Simulation summary

With HSE06+D3, we obtain for famatinite-type In3GaAs4 in I-42m a unit-cell volume of 414.4 Å³ and a number of atoms in the cell of 16. Calculations on chalcopyrite-type CuPN₂ with r2SCAN+rVV10 yield a cell volume of 152.0 Å³ and a number of formula units Z of 4. With GGA-PBE, we obtain for Ba₂HfS₄ in I4/mmm a cell volume of 388.9 Å³ and a number of formula units Z of 2. With HSE, we obtain for NiAl2 in Fm-3m a unit cell volume (Z = 4) of 178.9 Å³ and a volume per atom of 14.91 Å³. With GGA-PBEsol, we obtain for PbSnS₂ in P4/nmm a cell volume V (8 atoms) of 197.1 Å³. Calculations on PdIr₃GeSi₃ in Pm with GGA-PBE yield a unit-cell volume of 120.4 Å³ and a number of atoms in the cell of 8. With r²SCAN, we obtain for Lu₂YHfN₄ in P4/mmm a cell volume V (Z = 1) of 104.6 Å³. With GGA-PBE, we obtain for TaCoAl in Cmmm a volume of the conventional unit cell of 172.1 Å³ and a number of atoms in the cell of 12. Calculations on Mn2CrI4Br2 in C2/m with r²SCAN yield a unit cell volume (18 atoms) of 592.6 Å³. Calculations on ZrSc₇Sn₄ in I4̄2m with GGA-PBEsol yield a cell volume V of 551.2 Å³ and a number of atoms in the cell of 24. With rev-vdW-DF2, we obtain for Pb2LaTaO6 in Pmm2 a volume of the unit cell (10 atoms) of 173.5 Å³. Calculations on Sb₂AsS₂ in C2/m with optB86b-vdW yield a unit cell volume (Z = 4) of 485.0 Å³.